Simulation summary

| Compound | Symmetry | Case | Theory | Remark | Result |
|---|---|---|---|---|---|
| HfTiO2 | Imm2 | - | r²SCAN+U | - | ρ_calc 9.85 g/cm3; energy relative to competing phases 422 meV per atom |
| Mg8Pd2Ag | C2/m | - | r²SCAN | - | d_NN(Mg–Pd) 2.69 Å; d_NN(Mg–Ag) 2.82 Å |
| CdCa4Ba | P4/mmm | -3% biaxial strain in the (001) plane | r²SCAN | - | frequency of the lowest Γ-point optical mode (negative values denote imaginary frequencies) 32.74 cm^-1 |
| ordered Zn0.2Cd0.8S0.4Te0.6 | R3m | - | HSE06 | - | volume per atom 30 Å³/atom |
| Fr2ErAgBr6 | Fm-3m | - | r²SCAN+rVV10 | - | CBM effective mass 0.29 m0 |
| CuLuMgP2 | P3m1 | - | r²SCAN | - | frequency of the lowest Γ-point optical mode (negative values denote imaginary frequencies) 87.56 cm^-1; directionally averaged lattice thermal conductivity κ_L at 300 K 2.339 W/(m K); κ_L perpendicular to c at 300 K 2.932 W/(m K); κ_ph ∥ c at 300 K 1.154 W/(m K); isotropic average of the lattice thermal conductivity tensor at 300 K in the absence of isotopic disorder 2.353 W/(m K) |
| ScCo2Sn | Fm-3m | at 5 GPa | PBEsol | - | frequency of the lowest Γ-point optical mode (negative values denote imaginary frequencies) 198.4 cm^-1 |
| BiCu2O4 | Fddd | - | r²SCAN+U | - | N(E_F) including spin-orbit coupling 0.27 per eV per atom |
| Al3FeMn2(100) surface | P4/mmm | outermost layer a half layer of Mn2Fe, subsurface 3 Al | r²SCAN | - | outward relaxation of surface Mn atoms relative to the slab center -0.04 Å; outward relaxation of surface Fe atoms relative to the slab center -0.26 Å |
| monoclinic Ga2O3 | - | S–H defect pair (S_O–H_i) | r²SCAN | S_O–H_i(+5) may not be converged; the host may rearrange around S_O–H_i(+5); S_O(+4) may not be converged; the host may rearrange around S_O(+4) | binding energy of the complex for S_O^{4+} + H_i^{+} → (S_O–H_i)^{5+} (isolated defects minus complex) -1.02 eV |
| GaHf2N | P63/mmc | +1.5% uniaxial strain along [1-100], other dimensions held | r²SCAN | - | strain energy per atom 3.278 meV per atom; axial stress under uniaxial loading (tensile positive) 4.504 GPa |
| LaAl2Si2 | P-3m1 | - | sX-LDA | - | DOS within ~0.2 eV of E_F 0.351 states/eV per atom |
| KVSi2O6 | Pnma | - | r²SCAN+U+rVV10 | - | formation energy from the elements -2.8 eV atom⁻¹ |
| URhSi | Pnma | - | r²SCAN | metallic, and in good metals electrons carry most of the heat | ratio of bulk modulus to shear modulus 2.07; longitudinal wave velocity 4.31 km/s; transverse sound velocity 2.34 km/s; average elastic wave velocity v_m 2.61 km/s; Debye temp. 296 K; minimum lattice thermal conductivity κ_min 0.73 W/(m K) |
| Zr2Sc3MgN6 | C2/m | - | r²SCAN | - | ε_2 at 3 eV excluding the intraband (Drude) term 4.4; ε_2 at 5 eV excluding the intraband (Drude) term 5.7 |
| LaHO2 | P21/m | - | MACE-MPA-0+D3(BJ) (machine-learned potential) | - | modulus of rigidity (Hill average) 36.13 GPa; Young's modulus (Voigt–Reuss–Hill average) 95.23 GPa; ν_VRH 0.318; longitudinal acoustic velocity (polycrystalline average) 5.041 km/s; transverse wave speed c_T in a polycrystalline solid 2.605 km/s; Θ_D (elastic) 365.5 K |